Calculated properties

Within r²SCAN, a (101̄0) slab of hexagonal In₂P₂Ra [#194] is found to have a surface IP of 2.96 eV.